Computed values

Crystal; Symmetry; Case; Functional; Result; experiment
YAlF₆; #225; -; HSE06+BSE; "binding energy of the lowest direct exciton 2.317 eV; energy of the lowest bright exciton 8.067 eV; refractive index at 589 nm with excitons 1.451"; -
SiP2O6F2; P-3; -0.75% biaxial strain in the (0001) plane; HSE06+BSE; "binding energy of the lowest direct exciton 1.402 eV; refractive index at 589 nm with excitons 1.606"; -
2H-CuAlO₂; -; +4.5% shear strain between [1-100] and [0001]; HSE06+BSE; "binding energy of the lowest direct exciton 0.605 eV; energy of the lowest bright exciton 3.586 eV; refractive index at 589 nm with excitons 2.454"; -
AgBC₄N₄; #215; +1.6% uniaxial strain along [001]; HSE06+BSE; "binding energy of the lowest direct exciton 1.944 eV; energy of the lowest bright exciton 4.306 eV; refractive index at 589 nm with excitons 1.711"; -
LiBaSr3B3N6; R-3m; -; HSE06+BSE; "binding energy of the lowest direct exciton 0.634 eV; energy of the lowest bright exciton 3.611 eV; refractive index at 589 nm with excitons 2.129"; -
MgO; #160; -; HSE06+BSE; "binding energy of the lowest direct exciton 0.521 eV; energy of the lowest bright exciton 4.727 eV; refractive index at 589 nm with excitons 1.794"; "MgO (Fm-3m): exciton binding energy 80 meV; MgO (fcc, Fm-3m): refractive index 1.736 (at 589 nm)"
Ca₂AlTaO₆; #225; -; HSE06+BSE; "binding energy of the lowest direct exciton 0.668 eV; reflectance at 589 nm 13.26 %; refractive index at 589 nm 2.145"; -
pyrite-type GeN₂; -; -3% uniaxial strain along [111]; G0W0+BSE; "binding energy of the lowest direct exciton 0.328 eV; reflectance at 589 nm 19.00 %; refractive index at 589 nm 2.545"; -